Computed values

Task: estimate the r2SCAN+U+rVV10 result for Ti2IBr3 (Pmn21).
Answer: mh* (∥ a) 4.6 mₑ and hole eff. mass (b direction) 8.0 mₑ

Task: estimate the DFT (r2SCAN) result for Fe2La2B2C (C2/m).
Answer: mean La Bader volume 21.3 Å^3, mean Fe Bader volume 12.0 Å^3, mean B Bader volume 14.5 Å^3 and mean C Bader volume 12.1 Å^3

Q: What does hybrid DFT (HSE06) give for PdAg2Cs3F9 (P-3m1)?
A: The calculated electronic band gap is 0.62 eV.

Task: estimate the Boltzmann equation in r2SCAN, with Ca's mass set to 137.3 result for Ga4CaO7 (C2/c) (temperature: 300, mass of: Ca, mass: 137.3).
Answer: relative coherence contribution to the lattice thermal conductivity at 300 K (BTE, r2SCAN, one element's mass changed) 6.54 %, four-phonon contribution to the total scattering rate of heat-carrying phonons at 300 K with one element's mass modified (BTE, r2SCAN) 7.8 %, mean free path above which phonons carry half of the heat at 300 K (Boltzmann transport equation, r²SCAN, altered mass for one element) 44.7 nm, BTE-calculated LTC along the a axis at 300 K using r2SCAN with one element assigned a different mass 5.30 W m⁻¹ K⁻¹, κl,b (300 K, BTE, r2SCAN, mass substitution on one element) 5.00 W m⁻¹ K⁻¹ and r²SCAN Boltzmann transport lattice thermal conductivity κ_lat along c at 300 K with an artificial mass for one element 7.42 W m⁻¹ K⁻¹

Q: What does r2SCAN + SOC give for holes in the valence band of GaInZnTe2Se2 (P1)?
A: The maximum PF/τ at 300 K with a Seebeck coefficient of at least 100 μV/K in magnitude is 6.9 ×10¹⁰ W/(m K² s).

Q: What does hybrid DFT (HSE06) give for the ilmenite-type ZnSiO3 (11-20) surface (d_slab = 7.1 Å)?
A: The CBM depth below vacuum is 3.38 eV.

Task: estimate the DFT (r2SCAN) result for In2ZnMgCa4 (R-3m).
Answer: calculated electronic band gap 0.00 eV

Task: estimate the DFT (r2SCAN) result for TaBiO4 (Pnc2).
Answer: enthalpy of formation -2.36 eV/atom

Q: What does r2SCAN+rVV10 give for Pb26BeS27 (R3m)?
A: The net magnetization is 0.00 μB/atom.

Task: estimate the DFT (r2SCAN) result for UCuBa2O6 (I4/m).
Answer: volume per atom 14.9 Å³ per atom

Q: What does PET-OMat-S (machine-learned potential) give for Ca4MgIn3 (R-3m)?
A: The Voigt–Reuss–Hill shear modulus is 18.30 GPa, the Young's modulus E in the Hill approximation is 46.05 GPa, the C11 is 68.90 GPa, the C12 is 18.07 GPa, the C13 is 8.24 GPa and the C33 is 79.01 GPa.

Q: What does r2SCAN+rVV10 give for PuSb (P4/mmm)?
A: The plasma frequency is 2.09 eV, the root mean square (RMS) electron velocity on the Fermi surface is 2.60 ×10⁵ m/s, the ρλ is 34.2 ×10⁻¹⁶ Ω m², the lowest Drude plasma frequency is 1.86 eV, the largest principal plasma frequency is 2.20 eV and the figure of merit ρλ along the optimal transport axis is 31.5 ×10⁻¹⁶ Ω m².

Task: estimate the r2SCAN+rVV10 result for NpRb3Cs2S6 (C2/m).
Answer: EFG Vzz (Cs) 10.3 ×10²¹ V/m², ηQ(Cs) 0.18, Cs quadrupolar coupling constant CQ (absolute value) 0.856 MHz and highest Cs NQR frequency 0.183 MHz

Task: estimate the SevenNet-0 (machine-learned potential) result for a neutral missing vanadium atom (Va(V)) in Pd4V3 (P6/mmm) (28-site supercell, μ_Pd at the Pd-rich limit).
Answer: energy of formation 0.41 eV

Task: estimate the DFT (r2SCAN) result for PtIr3Sr2Si4 (P-4m2).
Answer: EFG Vzz (Sr) 2.86 ×10²¹ V/m², ηQ(Sr) 0.17, Sr quadrupolar coupling constant CQ (absolute value) 21.1 MHz and highest Sr NQR frequency 3.51 MHz

As measured, MgCO3 (R-3c) has a refractive index of 1.634 (calcite type, geometric mean of ordinary (twice) and extraordinary indices) and a size of the birefringence of 0.208 (magnesite, single crystal).
Q: What does DFT-PBE give for magnesite (MgCO3) (R-3c) (remark: of the electrons alone, at long wavelengths)?
A: The index of refraction (n) is 1.66 and the birefringence δ is 0.194.

Q: What does MACE-MPA-0 (machine-learned potential) give for AlZn3La (I4mm)?
A: The frequency of the lowest Γ-point optical mode (negative values denote imaginary frequencies) is 48.32 cm^-1.

Q: What does HISS give for HfNbCGa (P63mc) (at the lattice parameters of HfNbCSn)?
A: The density of states within about 0.2 eV of the Fermi energy is 0.246 states/eV per atom.

Task: estimate the r2SCAN+rVV10 result for SrRbCsI4 (I4mm).
Answer: Rb quadrupolar coupling constant CQ (absolute value) 5.40 MHz, highest Rb NQR frequency 2.70 MHz, EFG Vzz (Sr) -1.34 ×10²¹ V/m², ηQ(Sr) 0.00, Sr quadrupolar coupling constant CQ (absolute value) 9.88 MHz and highest Sr NQR frequency 1.65 MHz

Task: estimate the r2SCAN+rVV10 result for the Rh (111)/B4C (010) interface.
Answer: closest atomic contact across the interface 1.99 Å

Q: What does hybrid DFT (HSE06) give for Ag2KRbTe2 (P-3m1)?
A: The D_calc is 4.868 g/cc, the average nearest-neighbour interatomic distance is 3.104 Å, the lattice parameter a is 4.814 Å, the cell length c is 10.12 Å and the ⟨d⟩ from the K site to its 12 NNs is 3.693 Å.

Q: What does DFT (r2SCAN) give for a random substitutional alloy of Cu2Cd0.333Zn0.667GeSe4 (I-42m)?
A: The volume per atom is 22.2 Å³ per atom.

Q: What does HSE06 + SOC give for Hg0.6875Zn0.3125Se/MgS0.625Te0.375 on InP(001)?
A: The conduction band discontinuity ΔEc (positive if higher in MgS0.625Te0.375) is 2.122 eV, the valence band discontinuity ΔEv (positive if higher in Hg0.6875Zn0.3125Se) is 0.258 eV, the calculated band gap of Hg0.6875Zn0.3125Se is 0.352 eV and the calculated band gap of MgS0.625Te0.375 is 2.732 eV.

Q: What does DFT (r2SCAN) give for AlGaZnSe4 (I-4)?
A: The rms displacement of Se along c at 298 K is 0.096 Å and the √⟨u_⊥c²⟩ of Se at 298 K is 0.098 Å.

Q: What does DFT (r2SCAN) give for Al3Mg6Ba2 (P-62m)?
A: The mean Ba Bader volume is 31.0 Å^3, the mean Mg Bader volume is 15.5 Å^3 and the mean Al Bader volume is 54.5 Å^3.

Q: What does r2SCAN+rVV10 with HSE06 band edges give for Sb incorporated on the Te sublattice (Sb(Te)) in InSiTe3 (C2/m) (on the 8j site with fractional coordinates 0.24, 0.17, 0.74)?
A: The photoluminescence linewidth at 300 K for recombination of a conduction-band electron with the defect in charge state 0 is 0.20 eV.

Task: estimate the DFT (r2SCAN) result for the (100) surface of dreyerite (VBiO4) (terminated by O over BiVO2).
Answer: isotropic surface stress f (tensile positive) 0.3 N/m

Task: estimate the r2SCAN, harmonic result for Ti8C2N3 (R-3m) (element: Ti).
Answer: r2SCAN wavenumber of the lowest Γ-point optical phonon (negative when imaginary) 218 cm^-1, largest vibrational wavenumber at the Brillouin-zone centre (r2SCAN, LO shift omitted) 710 cm^-1, min. cell-doubling phonon freq. (r2SCAN, imaginary as negative) 87 cm^-1, max. imag. phonon freq. (r2SCAN, listed as negative, 0 if none) 0 cm^-1, highest r2SCAN phonon frequency 710 cm^-1 and mode-averaged phonon frequency ω_avg from the r2SCAN meta-GGA 387 cm^-1

Q: What does DFT (r2SCAN) give for IrCuZn2 (I4/mmm)?
A: The real dielectric function ε1(633 nm) is -10 and the optical dielectric constant (imaginary part, 633 nm) is 20.

Q: What does r2SCAN with HSE06 band edges give for O incorporated on the F sublattice (O(F)) in NiSrF6 (R-3m)?
A: The (1+/0) CTL above the VBM is 1.11 eV and the (1+/0) CTL below the CBM is 2.82 eV.

Q: What does PET-OMat-S (machine-learned potential) give for Ni2CuCa2 (Immm)?
A: The volume per atom is 18.5 Å³ per atom.

Q: What does DFT-PBEsol give for Cu5CoRu2 (P3m1)?
A: The density of states within about 0.2 eV of the Fermi energy is 0.870 states/eV per atom, the spin polarization P close to the Fermi level is -10.49 % and the max. atomic spin moment ms is 1.114 μ_B.